r²SCAN run on Ti2Mn3Co in P63/mmc, hexagonal finished: volume of the conventional unit cell = 171.0 Å³, number of atoms in the cell = 12
LDA run on ScRhCuAl in F-43m, cubic finished: volume of the conventional unit cell = 228.1 Å³, number of formula units Z = 4, volume per atom = 14.25 Å³
LDA run on SbFeNAs in R3m, rhombohedral (remark: doubtful) finished: volume of the conventional unit cell (hexagonal axes) = 177.9 Å³, number of atoms in the cell = 12
B3PW91 run on YAgTe2 in P-3m1, trigonal finished: volume of the conventional unit cell = 116.4 Å³, number of atoms in the cell = 4, volume per atom = 29.10 Å³